We ran PBEsol on GaCu2Ag in P4/mmm (remark: without LO-TO splitting) and found that its highest zone-center phonon frequency is 216 cm⁻¹. We ran HSE06 on YPuO2Te in I4mm and found that its calculated least direct gap is 2.31 eV. When AgGaCr4Se8 in F-43m (at 300 K) is calculated with r²SCAN, the median free path (heat carriers) is 120 nm, the median speed (heat carriers) is 2.1 km/s and the median lifetime (heat carriers) is 39 ps. When amorphous Sb14Te86 is calculated with r2SCAN+rVV10 (remark: a learned potential made the glass; this method failed its lab check; its conductivities tend to be low), the Allen-Feldman thermal conductivity at 300 K is 0.149 W/(m K) and the thermal diffusivity at 300 K is 0.133 mm²/s. We ran HSE06 on Rb2PaI2Br4 in I4/mmm and found that its calculated band gap is 3.32 eV. When a neutral Bi vacancy defect in BiScO3 in C2/c (Bi-rich) is calculated with r²SCAN, the formation energy is 5.99 eV. We ran r²SCAN on Li2In in P6/mmm (elements: metals) and found that its energy of the cheapest swap of two unlike atoms is 0.48 eV. We ran PET-OMat-S (machine-learned potential) on ZrRhAs in P-62m and found that its shear modulus (Hill average) is 69.23 GPa, its Young's modulus (Hill average) is 182.9 GPa, its elastic constant C11 is 257.7 GPa, its elastic constant C12 is 123.0 GPa, its elastic constant C13 is 133.6 GPa and its elastic constant C33 is 239.3 GPa. We ran r2SCAN+U (on a learned potential's structures, which DFT didn't relax again where its forces were small, with any size correction from that potential's own relaxations) on MnPO4 in C2/c (ion: H, by: interstitial, directions: 1) and found that its migration barrier for interstitial H along the easiest path is 0.26 eV. When MnIr5 in Cm is calculated with r²SCAN, the field gradient Vzz (Mn) is 2.51 ×10²¹ V/m², the field gradient's asymmetry (Mn) is 0.16, the quadrupole coupling size (Mn) is 20.1 MHz and the highest NQR line (Mn) is 5.98 MHz. When La4ScTe7 in Cm is calculated with r2SCAN+rVV10, the resistivity times mean free path along worst axis is 450 ×10⁻¹⁶ Ω m². When BaSr2Ca2F10 in I4/mmm is calculated with r²SCAN, the energy above hull is 32 meV/atom, the cohesive energy is 5.44 eV/atom and the density is 4.10 g/cm³. We ran r²SCAN on CaH4P2O8 in P-1 and found that its shear modulus is 28.9 GPa, its Young's modulus is 72.7 GPa, its Poisson ratio is 0.26, its density is 2.59 g/cm³, its hydrostatic bulk modulus is 45.6 GPa and its universal anisotropy index is 1.1. Measurements on it find a density of 2.546 g/cm³ (triclinic, 289 K). When Sr3WO6 in C2/m is calculated with HSE06, the calculated least direct gap is 4.64 eV, the calculated band gap with spin-orbit coupling is 4.41 eV and the calculated least direct gap with spin-orbit coupling is 4.62 eV. We ran r²SCAN on BaAgMgF6 in C2/m and found that its nearest neighbours (Mg–F) is 1.94 Å, its nearest neighbours (Ag–F) is 2.10 Å and its nearest neighbours (Ba–F) is 2.55 Å. We ran r²SCAN on Y6Rh5Pd in Cmmm and found that its resistivity times mean free path along worst axis is 19.0 ×10⁻¹⁶ Ω m².